First-principles data

formula & space group & theory & result \\
\hline
Hf2CBi & P63/mmc & DFT (PBEsol) & unit-cell volume (8 atoms) 141.8 Å³ \\
Zr2Co3Ni & R-3m & HSE06 hybrid DFT & unit-cell volume (hexagonal axes) 240.0 Å³; number of atoms in the cell 18; volume per atom 13.34 Å³ \\
ZrCr2ZnSe6 & Imma, No. 74 & r2SCAN+rVV10 & unit-cell volume (Z = 8) 1780 Å³; volume per atom 22.25 Å³ \\
PdLi2Br6 & P-31m, No. 162 & SevenNet-l3i5+D3(BJ) (machine-learned potential) & unit-cell volume 220.3 Å³; number of atoms in the cell 9 \\
TaW5O20N & Cmm2, No. 35 & r2SCAN+U & unit-cell volume (Z = 2) 736.6 Å³ \\
MoNbN2 & P-3m1, No. 164 & PET-OMat-S (machine-learned potential) & unit-cell volume (Z = 1) 42.25 Å³ \\
Zn3Mg2SSe4 & Imm2, No. 44 & HSE06 hybrid DFT & unit-cell volume (20 atoms) 473.8 Å³ \\
LiSbTe2 & R-3m, No. 166 & HSE06 hybrid DFT & unit-cell volume (hexagonal axes, Z = 3) 335.9 Å³ \\
Bi2I5Br & P1, No. 1 & HSE06+D3(BJ) & unit-cell volume 313.9 Å³; number of formula units Z 1; volume per atom 39.23 Å³ \\
SnPbCu2S5 & P3m1, No. 156 & rev-vdW-DF2 & unit-cell volume 174.8 Å³; number of formula units Z 1 \\
Sc4K3Te8 & P63/mmc, No. 194 & r2SCAN+rVV10 & unit-cell volume (30 atoms) 1000 Å³; volume per atom 33.34 Å³ \\
Zn4Te3Se & Pm-3m, No. 221 & DFT (PBE) & unit-cell volume 185.9 Å³; number of formula units Z 1 \\